Calculated properties

crystal & space group & functional & remark & result \\
\hline
Tl2MnSnCl6 & R-3, rhombohedral & HISS & not the ground state & net magnetic moment 5.0 μB per formula unit \\
VMoFe2As4 & Pm & r²SCAN & another spin order may be lower & total magnetic moment per formula unit 5.83 μB \\
V4ZnSi3 & I4/mcm, tetragonal & r²SCAN & the magnetic order is undecided & net magnetic moment 0.3 μB per formula unit \\
Sb2Se2S & R-3m, rhombohedral & r2SCAN+rVV10 & - & net magnetic moment 0.00 μB per formula unit \\
Mn2AuAl & P4/mmm, tetragonal & GGA-PBEsol & - & net moment per formula unit 0.00 μB \\
In3AsSe3 & Pmn21, orthorhombic & r2SCAN+rVV10 & - & total magnetic moment 0.00 μB/formula unit \\
PdTeICl & P-1, triclinic & rev-vdW-DF2 & - & total spin moment 0.00 μB per formula unit \\
Ba5Cr5O14 & C2/m, monoclinic & r2SCAN+U & - & M_tot 0.00 μB per formula unit \\
LiSnAs & R-3m, rhombohedral & r2SCAN+rVV10 & - & net magnetic moment 0.00 μB/formula unit \\
Ca15HfSn16O48 & R3, rhombohedral & B3LYP & - & magnetic moment per formula unit 0.00 μB \\
Ga3Se4 & C2/m, monoclinic & r2SCAN+rVV10 & - & total spin moment per formula unit 0.00 μB \\
Be2Sn2SbP3 & C2, monoclinic & r²SCAN & - & magnetic moment per formula unit 0.00 μB \\
Rb3Ag2VBr9 & P-3m1 & r2SCAN+U+rVV10 & - & magnetic moment per formula unit 3.0 μB \\
Ir8Zn7B2 & I4/mmm, tetragonal & r²SCAN & - & magnetic moment 0.00 μB/formula unit \\
HoThSbO2 & I4mm, tetragonal & r²SCAN & 4f moments left out & total magnetic moment 0.00 μB per formula unit \\
TiAl4C4 & P-3m1, trigonal & r²SCAN & - & net moment 0.00 μB/formula unit \\
TiMnAuP & Cm, monoclinic & r2SCAN+rVV10 & the magnetic order is undecided & magnetic moment 2.15 μB per formula unit \\
L12 Ni3Pd & Pm-3m & GGA-PBEsol & - & total magnetic moment per formula unit 2.3 μB \\
Ba5InGe2 & I4/mcm, tetragonal & r²SCAN & - & total magnetic moment 0.83 μB per formula unit \\
In4GaN5 & I-4 & r2SCAN+rVV10 & - & net magnetic moment 0.00 μB per formula unit \\
ThAl3 & P63/mmc, hexagonal & GGA-PBEsol & - & M_tot 0.00 μB per formula unit \\
Mn2Zr2CSn2 & I4/mmm, tetragonal & LDA & another spin order may be lower & total spin moment 2.23 μB/formula unit \\
LiNi2O4 & Imma, orthorhombic & r²SCAN & - & total spin moment per formula unit 1.00 μB \\
ReVS3Te & P3m1 & optB88-vdW & another spin order may be lower & net moment 0.73 μB/formula unit \\